Calculated properties

Ag6TcCl12 (R-3, rhombohedral) by r²SCAN+rVV10 => nearest neighbours (Tc–Cl) 2.35 Å, nearest neighbours (Ag–Cl) 2.50 Å
C11H12N2O3S (P-1) by r²SCAN+rVV10 => nearest neighbours (H–N) 1.02 Å, nearest neighbours (C–H) 1.08 Å, nearest neighbours (C–O) 1.23 Å, nearest neighbours (C–N) 1.32 Å, nearest neighbours (C–C) 1.39 Å, nearest neighbours (C–S) 1.75 Å
Sr2Ni3F10 (C2/m, monoclinic) by r²SCAN+U => nearest neighbours (Ni–F) 1.94 Å, nearest neighbours (Sr–F) 2.46 Å
Cs2Ce2HfS6 (C2/m, monoclinic) by r²SCAN+rVV10 => nearest neighbours (Hf–S) 2.57 Å, nearest neighbours (Ce–S) 2.85 Å, nearest neighbours (Cs–S) 3.46 Å
BaCu2BiSb (P4/nmm) by r²SCAN+rVV10 => nearest neighbours (Cu–Sb) 2.58 Å, nearest neighbours (Cu–Bi) 2.80 Å, nearest neighbours (Ba–Cu) 3.45 Å
NaBa4CuO4(CO3)2 (I-42m) by r²SCAN => nearest neighbours (C–O) 1.28 Å, nearest neighbours (Cu–O) 1.84 Å, nearest neighbours (Na–O) 2.28 Å, nearest neighbours (Ba–O) 2.73 Å
K2Ac2RhO7 (R-3c, rhombohedral) by r²SCAN => nearest neighbours (Rh–O) 1.93 Å, nearest neighbours (Ac–O) 2.33 Å, nearest neighbours (K–O) 2.73 Å
LaRhPdIn (P-6m2, hexagonal) by r²SCAN => nearest neighbours (Rh–In) 2.72 Å, nearest neighbours (Pd–In) 2.78 Å, nearest neighbours (La–Rh) 2.99 Å, nearest neighbours (La–Pd) 3.10 Å
PtInGa3 (P21/m, monoclinic) by r²SCAN => nearest neighbours (Pt–Ga) 2.51 Å, nearest neighbours (Ga–Ga) 2.56 Å, nearest neighbours (Pt–In) 2.84 Å
Ag2ZnNiF6 (P-1) by r²SCAN+U => nearest neighbours (Ni–F) 2.01 Å, nearest neighbours (Zn–F) 2.02 Å, nearest neighbours (Ag–F) 2.35 Å
Fr2Ga3 (I4/mmm) by r²SCAN => nearest neighbours (Ga–Ga) 2.57 Å, nearest neighbours (Fr–Fr) 3.80 Å, nearest neighbours (Fr–Ga) 3.88 Å
Ta2Ni9Ga (P4/mmm, tetragonal) by r²SCAN => nearest neighbours (Ta–Ni) 2.51 Å, nearest neighbours (Ni–Ga) 2.52 Å, nearest neighbours (Ni–Ni) 2.52 Å
Sr2NiSbO6 (I4/m, tetragonal) by r²SCAN+U => nearest neighbours (Ni–O) 1.91 Å, nearest neighbours (Sb–O) 1.96 Å, nearest neighbours (Sr–O) 2.59 Å
Li3SbS4 (I-42m) by r²SCAN => nearest neighbours (Sb–S) 2.35 Å, nearest neighbours (Li–S) 2.42 Å
La3Pt7Ag2 (R-3m) by r²SCAN => nearest neighbours (Pt–Pt) 2.72 Å, nearest neighbours (Pt–Ag) 2.78 Å, nearest neighbours (La–Pt) 3.12 Å, nearest neighbours (La–Ag) 3.19 Å
Sr2CoO2Br2 (I4/mmm, tetragonal) by r²SCAN+U+rVV10 => nearest neighbours (Co–O) 2.04 Å, nearest neighbours (Sr–O) 2.60 Å, nearest neighbours (Co–Br) 2.90 Å